ScTiCo2Si2 (P2_1/m), (1 0 1) surface by r²SCAN (remark: on (101), next to Co, Sc, Si and Ti, at a higher saddle than the lowest, with the bond at 1.86 Å) -> DFT-r2SCAN transition-state energy for bond cleavage in N2 0.16 eV